## cubic BaSnO₃ (110) with a cubic RbGeI₃ (110) overlayer
r2SCAN+rVV10 results
W_sep: 0.408 J/m^2
minimum distance across the interface d_min: 2.89 angstrom
interfacial dipole energy: -0.305 eV

## Nb2 S4 Ti1 (space group No. 12)
r2SCAN results
worst-axis ρ_0λ: 107 ×10⁻¹⁶ Ω m²
transport spin polarization: 6 %

## C7H3F2N (space group P21/m)
PET-OMAD-S+D3(BJ) (machine-learned potential) results
lowest q = 0 optical phonon frequency ν_opt (minus sign if imaginary): 33.90 cm^-1

## CaLa2CoO6 (space group P-1)
r2SCAN+U shifted to the HSE06 gap results
energy at which direct absorption first reaches 1 per micrometre: 3.25 eV
computed absorption onset energy minus bandgap: 0.21 eV
energy at which direct absorption first reaches 10 per micrometre: 3.59 eV
direct optical absorption coefficient α at λ = 589 nm: 0.00 per μm
ideal PCE at 0.5 μm absorber thickness (direct transitions only): 2.4 %